Computed values

compound & space group & system & theory & electronic specific heat coefficient Cel/T [mJ/(mol K²)] \\
\hline
ZrRuFeSn & P4/nmm, #129 & - & PBEsol+DMFT & 2.020 \\
Pt2Ni3 & I4/mmm, #139 & (110) facet, film thickness 3.8 Å & PBEsol+DMFT & 90.65 \\